crystal & space group & method & result \\
\hline
Ba$_{4}$BiSb & I4mm & PBEsol & unit-cell volume 503.2 Å³; number of atoms in the cell 12 \\
Ti$_{4}$Ru$_{5}$Sn & P4/mmm & MACE-MPA-0 (machine-learned potential) & unit-cell volume (Z = 1) 149.9 Å³ \\
ZnAl$_{2}$SnN$_{4}$ & I$\bar{4}$2m & BEEF-vdW & unit cell volume 196.1 Å³; number of atoms in the cell 16 \\
Sn$_{3}$Ge$_{3}$S$_{2}$Se$_{2}$Te$_{2}$ & Cm & optB86b-vdW & volume of the conventional unit cell 624.4 Å³; number of formula units Z 2 \\
Sc$_{2}$ZrCo & Pnma & r2SCAN & unit cell volume (Z = 4) 322.7 Å³ \\
Fr2NaLaCl6 & P-3m1 & r2SCAN0 & unit-cell volume 349.0 Å³; number of atoms in the cell 10; volume per atom 34.90 Å³ \\
TiTa6Nb2 & P-3m1 & MACE-MPA-0 (machine-learned potential) & volume of the unit cell (Z = 1) 163.2 Å³ \\
Ti$_{2}$ZnAl$_{3}$ & Cmmm & r2SCAN & volume of the conventional unit cell (Z = 2) 185.7 Å³ \\
Al$_{6}$O & R$\bar{3}$m & PET-OMAD-S (machine-learned potential) & unit-cell volume (hexagonal axes, 42 atoms) 899.9 Å³; volume per atom 21.43 Å³ \\
ordered ZrSe$_{0.5}$S$_{2.5}$ & Pm & r2SCAN+rVV10 & cell volume 172.4 Å³; number of atoms in the cell 8 \\
Au$_{2}$AgZn & P4/mmm & PET-OMat-S (machine-learned potential) & unit cell volume (4 atoms) 68.10 Å³ \\
Sc4Ag & I4/mmm & r2SCAN & unit-cell volume (Z = 2) 232.5 Å³ \\
Os$_{3}$Te$_{2}$Se$_{6}$ & R$\bar{3}$ & r2SCAN & cell volume (hexagonal axes) 722.7 Å³; number of atoms in the cell 33; volume per atom 21.90 Å³ \\
Sr2SeF2 & I4/mmm & PBEsol & unit cell volume (Z = 2) 201.8 Å³; volume per atom 20.18 Å³ \\
CuAl$_{6}$ & R$\bar{3}$ & LDA & conventional cell volume (hexagonal axes, 21 atoms) 315.3 Å³ \\
cubic SrZrO$_{3}$ & Pm$\bar{3}$m & r2SCAN & unit cell volume 71.50 Å³; number of atoms in the cell 5 \\